{"compound": "HfSiO4", "space_group": "I41/amd", "system": "interstitial Hf, in the growth that favours it most", "method": "r²SCAN with HSE06 band edges", "energy of formation for net charge +4 with the electron chemical potential at the VBM [eV]": -8.37, "energy of formation for net charge +3 with the electron chemical potential at the VBM [eV]": -5.21, "energy of formation for net charge +2 with the electron chemical potential at the VBM [eV]": -0.93, "energy of formation for net charge +1 with the electron chemical potential at the VBM [eV]": 4.21, "energy of formation for net charge 0 with the electron chemical potential at the VBM [eV]": 9.80, "energy of formation for net charge -1 with the electron chemical potential at the VBM [eV]": 15.93}